Q: What does r2SCAN+U and HSE06 give for SrMn<sub>3</sub>P<sub>4</sub>O<sub>14</sub> (space group P2<sub>1</sub>/c)?
A: The strongest infrared line wavenumber is 991 cm^-1, the intensity of the strongest infrared line is 1328 km/mol, the IR intensity summed over all modes is 14717 km/mol and the maximum polar LO phonon wavenumber is 1230 cm^-1.

Q: What does r²SCAN give for LaSiBO<sub>5</sub> stillwellite (space group P3<sub>1</sub>)?
A: The strongest infrared line wavenumber is 868 cm^-1, the intensity of the strongest infrared line is 1694 km/mol, the IR intensity summed over all modes is 7163 km/mol and the maximum polar LO phonon wavenumber is 1144 cm^-1.

Q: What does r2SCAN+rVV10 and r2SCAN give for MgHgSe2 (space group Pmn21)?
A: The strongest infrared line wavenumber is 273 cm^-1, the intensity of the strongest infrared line is 236 km/mol, the IR intensity summed over all modes is 948 km/mol and the maximum polar LO phonon wavenumber is 309 cm^-1.

Q: What does r²SCAN give for RhPO<sub>4</sub> (rhodium orthophosphate) (space group Imma)?
A: The strongest infrared line wavenumber is 1171 cm^-1, the intensity of the strongest infrared line is 1313 km/mol, the IR intensity summed over all modes is 4959 km/mol and the maximum polar LO phonon wavenumber is 1259 cm^-1.

Task: estimate the r2SCAN+U and HSE06 result for TiCsF<sub>4</sub> (space group P4/nmm).
Answer: strongest infrared line wavenumber 456 cm^-1, intensity of the strongest infrared line 786 km/mol, IR intensity summed over all modes 1984 km/mol and maximum polar LO phonon wavenumber 676 cm^-1

Q: What does r²SCAN give for LaTeF (space group P6<sub>3</sub>/mmc)?
A: The strongest infrared line wavenumber is 243 cm^-1, the intensity of the strongest infrared line is 577 km/mol, the IR intensity summed over all modes is 1139 km/mol and the maximum polar LO phonon wavenumber is 305 cm^-1.

Task: estimate the r2SCAN+rVV10 and r2SCAN result for Cd<sub>3</sub>HgTe<sub>4</sub> (space group I-42m).
Answer: strongest infrared line wavenumber 132 cm^-1, intensity of the strongest infrared line 454 km/mol, IR intensity summed over all modes 1029 km/mol and maximum polar LO phonon wavenumber 162 cm^-1

Task: estimate the r2SCAN+U and HSE06 result for VBa<sub>2</sub>O<sub>4</sub> (space group P2<sub>1</sub>/c).
Answer: strongest infrared line wavenumber 654 cm^-1, intensity of the strongest infrared line 1354 km/mol, IR intensity summed over all modes 5699 km/mol and maximum polar LO phonon wavenumber 801 cm^-1

Q: What does r2SCAN+U and HSE06 give for IrCrSrO<sub>6</sub> (space group P312)?
A: The strongest infrared line wavenumber is 491 cm^-1, the intensity of the strongest infrared line is 2918 km/mol, the IR intensity summed over all modes is 6680 km/mol and the maximum polar LO phonon wavenumber is 681 cm^-1.

Task: estimate the r²SCAN result for Rb2(H3PO4)(SeO4) (space group Pc).
Answer: strongest infrared line wavenumber 2408 cm^-1, intensity of the strongest infrared line 5895 km/mol, IR intensity summed over all modes 19020 km/mol and maximum polar LO phonon wavenumber 2778 cm^-1

Q: What does r2SCAN+U and HSE06 give for Cr<sub>5</sub>MgS<sub>8</sub> (space group I-4m2)?
A: The strongest infrared line wavenumber is 321 cm^-1, the intensity of the strongest infrared line is 1019 km/mol, the IR intensity summed over all modes is 4008 km/mol and the maximum polar LO phonon wavenumber is 412 cm^-1.

Q: What does r²SCAN give for BaSrSi (space group Pnma)?
A: The strongest infrared line wavenumber is 160 cm^-1, the intensity of the strongest infrared line is 573 km/mol, the IR intensity summed over all modes is 1864 km/mol and the maximum polar LO phonon wavenumber is 235 cm^-1.

Q: What does r²SCAN give for Na<sub>2</sub>W<sub>2</sub>O<sub>7</sub> (disodium ditungstate) (space group Cmc2<sub>1</sub>)?
A: The strongest infrared line wavenumber is 75 cm^-1, the intensity of the strongest infrared line is 3011 km/mol, the IR intensity summed over all modes is 15465 km/mol and the maximum polar LO phonon wavenumber is 973 cm^-1.

Q: What does r2SCAN and HSE06 give for GdCu2O4 (space group C2/c)?
A: The strongest infrared line wavenumber is 582 cm^-1, the intensity of the strongest infrared line is 733 km/mol, the IR intensity summed over all modes is 3718 km/mol and the maximum polar LO phonon wavenumber is 676 cm^-1.

Task: estimate the r²SCAN result for AlInF<sub>6</sub> (space group R-3).
Answer: strongest infrared line wavenumber 598 cm^-1, intensity of the strongest infrared line 1016 km/mol, IR intensity summed over all modes 2468 km/mol and maximum polar LO phonon wavenumber 725 cm^-1

Q: What does r2SCAN and HSE06 give for MnMg<sub>2</sub>CaS<sub>4</sub> (space group I4/mmm)?
A: The strongest infrared line wavenumber is 156 cm^-1, the intensity of the strongest infrared line is 1782 km/mol, the IR intensity summed over all modes is 4248 km/mol and the maximum polar LO phonon wavenumber is 393 cm^-1.

Q: What does r²SCAN give for Cs<sub>2</sub>CdCr<sub>4</sub>O<sub>14</sub>·2H<sub>2</sub>O (space group P-1)?
A: The strongest infrared line wavenumber is 3437 cm^-1, the intensity of the strongest infrared line is 4649 km/mol, the IR intensity summed over all modes is 19509 km/mol and the maximum polar LO phonon wavenumber is 3466 cm^-1.

Task: estimate the r2SCAN+U and HSE06 result for MnSc2SnO6 (space group R3).
Answer: strongest infrared line wavenumber 423 cm^-1, intensity of the strongest infrared line 2810 km/mol, IR intensity summed over all modes 9314 km/mol and maximum polar LO phonon wavenumber 707 cm^-1

Q: What does r²SCAN give for PdRuTi<sub>2</sub>Sb<sub>2</sub> (space group I-42d)?
A: The strongest infrared line wavenumber is 224 cm^-1, the intensity of the strongest infrared line is 1012 km/mol, the IR intensity summed over all modes is 3297 km/mol and the maximum polar LO phonon wavenumber is 281 cm^-1.

Q: What does r2SCAN and HSE06 give for MnSr<sub>2</sub>N<sub>3</sub> (space group P-1)?
A: The strongest infrared line wavenumber is 682 cm^-1, the intensity of the strongest infrared line is 1974 km/mol, the IR intensity summed over all modes is 6380 km/mol and the maximum polar LO phonon wavenumber is 852 cm^-1.

Task: estimate the r2SCAN+rVV10 and r2SCAN result for Nb3TeI7 (space group P3m1).
Answer: strongest infrared line wavenumber 178 cm^-1, intensity of the strongest infrared line 376 km/mol, IR intensity summed over all modes 616 km/mol and maximum polar LO phonon wavenumber 274 cm^-1

Task: estimate the r2SCAN+rVV10 and r2SCAN result for InBr3 (space group C2/m).
Answer: strongest infrared line wavenumber 162 cm^-1, intensity of the strongest infrared line 124 km/mol, IR intensity summed over all modes 424 km/mol and maximum polar LO phonon wavenumber 225 cm^-1

Q: What does r²SCAN give for Zn2TiO4 (space group P4322)?
A: The strongest infrared line wavenumber is 272 cm^-1, the intensity of the strongest infrared line is 1192 km/mol, the IR intensity summed over all modes is 7035 km/mol and the maximum polar LO phonon wavenumber is 720 cm^-1.

Q: What does r2SCAN+rVV10 and r2SCAN give for C<sub>3</sub>H<sub>8</sub>ON<sub>2</sub> (space group Fdd2)?
A: The strongest infrared line wavenumber is 3429 cm^-1, the intensity of the strongest infrared line is 1516 km/mol, the IR intensity summed over all modes is 4532 km/mol and the maximum polar LO phonon wavenumber is 3469 cm^-1.

Task: estimate the r²SCAN result for Ruddlesden–Popper Ti<sub>2</sub>Nd<sub>2</sub>O<sub>5</sub>S<sub>2</sub>.
Answer: strongest infrared line wavenumber 201 cm^-1, intensity of the strongest infrared line 5701 km/mol, IR intensity summed over all modes 20357 km/mol and maximum polar LO phonon wavenumber 1027 cm^-1

Q: What does r2SCAN+U and PBEsol+U give for SrNi<sub>2</sub>FeP<sub>3</sub>O<sub>12</sub> (space group Imma)?
A: The strongest infrared line wavenumber is 875 cm^-1, the intensity of the strongest infrared line is 2187 km/mol, the IR intensity summed over all modes is 14155 km/mol and the maximum polar LO phonon wavenumber is 1173 cm^-1.

Task: estimate the r²SCAN result for ZnSe (space group R3m).
Answer: strongest infrared line wavenumber 205 cm^-1, intensity of the strongest infrared line 162 km/mol, IR intensity summed over all modes 339 km/mol and maximum polar LO phonon wavenumber 249 cm^-1
Experiment gives ZnSe (cubic, F-43m) a zone-centre LO phonon of 252 cm⁻¹ (bulk).

Task: estimate the r²SCAN result for Sr4Ti3O10 (space group I4/mmm).
Answer: strongest infrared line wavenumber 51 cm^-1, intensity of the strongest infrared line 10158 km/mol, IR intensity summed over all modes 30090 km/mol and maximum polar LO phonon wavenumber 750 cm^-1

Q: What does r²SCAN give for NbGaSrO<sub>5</sub> (space group C2/c)?
A: The strongest infrared line wavenumber is 498 cm^-1, the intensity of the strongest infrared line is 1596 km/mol, the IR intensity summed over all modes is 10705 km/mol and the maximum polar LO phonon wavenumber is 801 cm^-1.

Q: What does r²SCAN give for TaInO<sub>3</sub> (space group C2/m)?
A: The strongest infrared line wavenumber is 435 cm^-1, the intensity of the strongest infrared line is 919 km/mol, the IR intensity summed over all modes is 6834 km/mol and the maximum polar LO phonon wavenumber is 918 cm^-1.

Task: estimate the r²SCAN result for SrSiN2 (space group P21/c).
Answer: strongest infrared line wavenumber 973 cm^-1, intensity of the strongest infrared line 1005 km/mol, IR intensity summed over all modes 4221 km/mol and maximum polar LO phonon wavenumber 1087 cm^-1

Task: estimate the r2SCAN+rVV10 and r2SCAN result for PdCs<sub>2</sub>H<sub>4</sub> (space group P4<sub>2</sub>/mnm).
Answer: strongest infrared line wavenumber 1505 cm^-1, intensity of the strongest infrared line 1729 km/mol, IR intensity summed over all modes 3938 km/mol and maximum polar LO phonon wavenumber 1564 cm^-1